{"formula": "Au3Lu", "sg": "Pmmn", "xc": "r2SCAN+rVV10", "unit cell volume [Å³]": 149.6, "number of formula units Z": 2}
{"formula": "GaPd2MgSr", "sg": "I-4m2", "xc": "r²SCAN", "cell volume V [Å³]": 209.0, "number of formula units Z": 2}
{"formula": "half-Heusler ScNiSb", "sg": "F-43m", "xc": "PBEsol", "unit cell volume [Å³]": 219.9, "number of formula units Z": 4}
{"formula": "1T-NbSe2", "xc": "r2SCAN+rVV10", "conventional cell volume [Å³]": 66.77, "number of atoms in the cell": 3}
{"formula": "SnMg4SiO8", "sg": "P3m1", "xc": "revPBE", "unit cell volume [Å³]": 170.1, "number of formula units Z": 1, "volume per atom [Å³]": 12.15}
{"formula": "GaBP2", "sg": "R3m", "xc": "PBEsol", "conventional cell volume (hexagonal axes, 12 atoms) [Å³]": 187.5}
{"formula": "Cr3Ge", "sg": "Pm-3n", "xc": "r²SCAN", "unit cell volume (Z = 2) [Å³]": 93.98}
{"formula": "NiCs4O4", "sg": "C2/m", "xc": "HSE06", "cell volume (18 atoms) [Å³]": 434.4}
{"formula": "Mn2Co3Fe5", "sg": "P4/mmm", "xc": "LDA", "volume of the unit cell (10 atoms) [Å³]": 103.7}
{"formula": "ZrS2I2", "sg": "C2/m", "xc": "r2SCAN+D3(BJ)-ATM", "unit cell volume [Å³]": 638.4, "number of atoms in the cell": 20}
{"formula": "BN", "sg": "P-6m2", "xc": "GFN1-xTB (tight binding)", "unit cell volume [Å³]": 37.04, "number of atoms in the cell": 4}
{"formula": "Y2MnO4(AsO4)", "sg": "I-4m2", "xc": "r²SCAN", "volume of the conventional unit cell (Z = 2) [Å³]": 313.9, "volume per atom [Å³]": 13.08}